DFT results

1. Ge4Ta2TiV4Zr (Pmm2), superlattice with 2/2 periodicity: r2SCAN-L (remark: doubtful: it includes the strain energy of another functional's geometry) heat of formation -0.49 eV atom⁻¹
2. NH4CoPO4·H2O (Pnma): r2SCAN+U+rVV10 heat of formation -1.34 eV atom⁻¹
3. Sc2Fe3Si (P63/mmc): r²SCAN heat of formation -0.43 eV atom⁻¹
4. BaCaCdO3 (Cmcm): SevenNet-l3i5 (machine-learned potential) heat of formation -2.00 eV atom⁻¹
5. Ba3Zn3(TeO6)(PO4)2 (P321): r²SCAN heat of formation -2.43 eV atom⁻¹
6. Rb2Pd3S4 (Fddd): r2SCAN+rVV10 heat of formation -0.85 eV atom⁻¹